DFT results

Q: What does BEEF-vdW give for Y2Ca2O4IBr [P4mm, No. 99] (remark: doubtful: it includes the strain energy of another functional's geometry)?
A: The enthalpy of formation is -2.97 eV per atom.

Q: What does r²SCAN give for the Ti-Au-Ga compound TiAuGa [F-43m, No. 216]?
A: The VB1–VB2 splitting is 0.00 eV.

Task: estimate the r2SCAN with HSE06's shift result for a-Si24.4P7.7O67.9 (remark: a learned potential made the glass).
Answer: calculated Tauc band gap 8.030 eV and n (λ = 633 nm) 1.485

Q: What does Boltzmann equation in r2SCAN, with Cd's mass set to 200.6 give for cadmium manganese sulfide (CdMnS2) [P3m1, No. 156] (temperature: 300, mass of: Cd, mass: 200.6)?
A: The average phonon linewidth-to-frequency ratio at 300 K from the r2SCAN Boltzmann transport equation with the mass of one element modified is 1.52 %, the off-diagonal share of the phonon thermal conductivity at 300 K from r2SCAN Boltzmann transport with one atomic species assigned a different mass is 1.30 %, the four-phonon contribution to the total scattering rate of heat-carrying phonons at 300 K with one element's mass modified (BTE, r2SCAN) is 22.9 % and the phonon mean free path at 50% cumulative lattice thermal conductivity at 300 K (BTE, r2SCAN, one element's mass changed) is 71.5 nm.